| compound | symmetry | method | remark | result |
|---|---|---|---|---|
| NiRh5Ga4 | P4/mmm | DFT-r2SCAN | - | cell volume 133.1 Å³; number of formula units Z 1 |
| Ru6Ir | P-3m1 | PW91 | - | unit cell volume 195.9 Å³; number of atoms in the cell 14 |
| Ni3GeS4O | P-6m2, no. 187 | DFT-PBE | - | unit-cell volume 139.9 Å³; number of formula units Z 1; volume per atom 15.54 Å³ |
| BaRh6Ge4 | P-6m2, no. 187 | DFT-r2SCAN | - | unit cell volume 177.2 Å³; number of formula units Z 1; volume per atom 16.11 Å³ |
| rhombohedral KNbO3 | R3m | MS2 | - | cell volume (hexagonal axes) 194.2 Å³; number of atoms in the cell 15 |
| Zr3PtCu2Zn3 | P-62m, no. 189 | DFT-PBEsol | - | volume of the conventional unit cell 145.1 Å³; number of atoms in the cell 9 |
| Zn2InSb2 | I4/mmm | vdW-DF-cx | - | volume of the unit cell 242.9 Å³; number of formula units Z 2; volume per atom 24.29 Å³ |
| Li4SnSiAs4 | Amm2, no. 38 | PBE+D3(BJ) | - | unit-cell volume 399.6 Å³; number of formula units Z 2 |
| MgHgZnS3 | P3m1 | DFT-PBEsol | - | conventional cell volume (12 atoms) 267.9 Å³ |
| Ti3Si3N8 | P-6 | PET-OMAD-S+D3(BJ) (machine-learned potential) | - | cell volume V (Z = 1) 166.0 Å³; volume per atom 11.86 Å³ |
| HfZrSn2S8 | P2/m | PET-OMat-S+D3(BJ) (machine-learned potential) | - | unit cell volume (12 atoms) 267.4 Å³; volume per atom 22.29 Å³ |
| Cs2K2Cu3Ag | Pmm2, no. 25 | AM05 | - | cell volume (8 atoms) 297.1 Å³ |
| InGaAl2Sb2As2 | Pm, no. 6 | PET-OMat-S (machine-learned potential) | - | volume of the conventional unit cell 226.2 Å³; number of atoms in the cell 8 |
| NaC2N3 | Pnma | DFT-r2SCAN | - | cell volume (Z = 4) 324.8 Å³ |
| tetragonal tungsten trioxide | P4/nmm, no. 129 | DFT-HSE06 | - | volume of the conventional unit cell (8 atoms) 111.1 Å³ |
| AgAlTe2 | I-42d | DFT-PBE | - | volume of the conventional unit cell 502.7 Å³; number of atoms in the cell 16; volume per atom 31.42 Å³ |
| MnCu | R-3m, no. 166 | PET-OMat-S (machine-learned potential) | - | volume of the unit cell (hexagonal axes) 72.52 Å³; number of atoms in the cell 6; volume per atom 12.09 Å³ |
| Mo3Ni | Pm-3n, no. 223 | PET-OMat-S (machine-learned potential) | - | unit-cell volume 116.1 Å³; number of formula units Z 2; volume per atom 14.51 Å³ |
| BTaO4 | I41/amd | DFT-PBEsol | - | unit cell volume 212.5 Å³; number of formula units Z 4; volume per atom 8.855 Å³ |
| D023 ZrAl3 | I4/mmm | PET-OMat (a learned potential that was trained on PBE), at its own relaxed structure and not DFT's | - | unit-cell volume (Z = 4) 279.2 Å³ |
| HfSi4CGe4 | R3m, no. 160 | DFT-r2SCAN | - | unit cell volume (hexagonal axes) 585.6 Å³; number of formula units Z 3 |
| BaSn3S4 | Pm, no. 6 | r2SCAN+rVV10 | - | cell volume V (Z = 1) 211.2 Å³ |
| Nb2WVO8 | Cmmm, no. 65 | DFT-r2SCAN | not the ground state | unit cell volume (24 atoms) 271.0 Å³ |
| K3Nb2BiO9 | P-3m1, no. 164 | DFT-r2SCAN | - | unit cell volume (Z = 1) 199.0 Å³ |